First-principles data

TbCuSb2 (No. 129) by r2SCAN → dimensionless electron–phonon coupling (EPC) strength λ 0.42, partial λ of the lowest three phonon branches relative to λ_tot 30 %, SC transition temperature with 4f magnetism ignored 0.23 K, anisotropic-gap critical temperature with the 4f electrons treated as non-magnetic 0.39 K, critical temperature Tc from McMillan's formula with 4f magnetism ignored 0.29 K, superconducting Tc^AD with 4f magnetism ignored 0.29 K
Co5Ni (No. 38) by PBEsol → electron-phonon coupling strength in the minority spin channel 0.54, λtr (minority spin) 0.58
HoRhIn5 (No. 123) by r2SCAN → dimensionless electron–phonon coupling (EPC) strength λ 0.30, partial λ of the lowest three phonon branches relative to λ_tot 21 %, SC transition temperature with 4f magnetism ignored 0.00 K, anisotropic-gap critical temperature with the 4f electrons treated as non-magnetic 0.00 K, γ (with electron-phonon mass enhancement) 6.6 mJ/(K² mol of formula units), total density of states at EF (spin up + spin down) 0.31 per eV per atom
MgPt3 (No. 221) by PBEsol + SOC → dimensionless electron–phonon coupling (EPC) strength λ 0.49, partial λ of the lowest three phonon branches relative to λ_tot 33 %, superconducting critical temperature Tc 0.98 K, anisotropic Tc 1.2 K, McMillan Tc 1.1 K, Allen-Dynes superconducting critical temperature 1.1 K
TiCu2P2 (P-3m1) by r2SCAN → dimensionless electron–phonon coupling (EPC) strength λ 0.13, partial λ of the lowest three phonon branches relative to λ_tot 17 %, superconducting critical temperature Tc 0.00 K, anisotropic Tc 0.00 K, γ (with electron-phonon mass enhancement) 2.3 mJ/(K² mol of formula units), total density of states at EF (spin up + spin down) 0.18 per eV per atom
YPdGa (Pnma) by r2SCAN → dimensionless electron–phonon coupling (EPC) strength λ 0.52, partial λ of the lowest three phonon branches relative to λ_tot 30 %, superconducting critical temperature Tc 0.99 K, anisotropic Tc 1.0 K, McMillan Tc 1.1 K, Allen-Dynes superconducting critical temperature 1.2 K
MoRhP (No. 62) by r2SCAN → dimensionless electron–phonon coupling (EPC) strength λ 0.30, partial λ of the lowest three phonon branches relative to λ_tot 19 %, superconducting critical temperature Tc 0.00 K, anisotropic Tc 0.00 K, γ (with electron-phonon mass enhancement) 3.1 mJ/(K² mol of formula units), total density of states at EF (spin up + spin down) 0.33 per eV per atom
YRu4B4 (No. 142) by PBEsol → dimensionless electron–phonon coupling (EPC) strength λ 0.69, partial λ of the lowest three phonon branches relative to λ_tot 6 %, superconducting critical temperature Tc 6.3 K, anisotropic Tc 7.7 K, McMillan Tc 7.2 K, Allen-Dynes superconducting critical temperature 7.4 K; vs expt.: superconducting temperature 1.4 K (tI72 (B4LuRu4 type))
Mg3Pt2Au (No. 123) by PBEsol + SOC → dimensionless electron–phonon coupling (EPC) strength λ 0.20, partial λ of the lowest three phonon branches relative to λ_tot 53 %, superconducting critical temperature Tc 0.00 K, anisotropic Tc 0.00 K, γ (with electron-phonon mass enhancement) 4.1 mJ/(K² mol of formula units), total density of states at EF (spin up + spin down) 0.24 per eV per atom
HfTa2 (No. 194) by PBEsol + SOC → dimensionless electron–phonon coupling (EPC) strength λ 0.70, partial λ of the lowest three phonon branches relative to λ_tot 18 %, superconducting critical temperature Tc 3.2 K, anisotropic Tc 3.4 K, McMillan Tc 3.4 K, Allen-Dynes superconducting critical temperature 3.5 K
Nb5B6 (No. 65) by r2SCAN → dimensionless electron–phonon coupling (EPC) strength λ 0.33, partial λ of the lowest three phonon branches relative to λ_tot 15 %, superconducting critical temperature Tc 0.11 K, anisotropic Tc 0.14 K, McMillan Tc 0.12 K, Allen-Dynes superconducting critical temperature 0.12 K
TaW3 (No. 71) by r2SCAN → dimensionless electron–phonon coupling (EPC) strength λ 0.16, partial λ of the lowest three phonon branches relative to λ_tot 29 %, superconducting critical temperature Tc 0.00 K, anisotropic Tc 0.00 K, γ (with electron-phonon mass enhancement) 3.6 mJ/(K² mol of formula units), total density of states at EF (spin up + spin down) 0.33 per eV per atom